## ScMgGe (#189)
r2SCAN meta-GGA results
orbital-resolved DOS at E_F for Sc 3d (eV⁻¹ per Sc atom): 0.71
orbital-resolved DOS at E_F for Ge 4s (eV⁻¹ per Ge atom): 0.006
orbital-resolved DOS at E_F for Ge 4p (eV⁻¹ per Ge atom): 0.11

## In₂HfCl₆ (#164)
DFT-LDA results
hole effective mass (harmonic mean over directions): 0.812 m_e

## NaPu(PO4)2 (C2/m)
r2SCAN meta-GGA results
electron effective mass: 39.00 m_e

## In₅Ga₃N₈ (#12)
r2SCAN meta-GGA results
density ρ: 8.136 g/cm^3
mean NN distance: 2.197 Å
cell length a: 11.03 Å
unit-cell edge length b: 6.382 Å
unit-cell parameter c: 5.497 Å
angle between the a and c axes of the conventional cell: 109.2 °

## ScGeSbO₆ (#102)
r2SCAN meta-GGA results
ε_s: 14.1

## Pd₂Ni (#12)
DFT (PBEsol) results
net magnetization: 0.48 Bohr magnetons per atom

## Sc₂WMoC₃ (#8)
r2SCAN meta-GGA results
Drude plasma energy ħΩ_p: 3.45 eV
√⟨v_F²⟩: 4.69 ×10⁵ m/s
figure of merit ρ_0λ: 20.6 ×10⁻¹⁶ Ω m²
minimum plasma frequency: 2.45 eV
maximum Drude plasma frequency: 4.18 eV
resistivity × MFP along the best axis: 14.6 ×10⁻¹⁶ Ω m²

## C₁₅H₁₀N₄ (#2)
r2SCAN+rVV10 results
mean Bader effective charge Q_B of C: 0.29 e
mean Bader effective charge Q_B of N: -1.24 e